| compound | space group | method | theoretical E_gap [eV] |
|---|---|---|---|
| W6MoRh | Cmmm | HISS | 0.0 |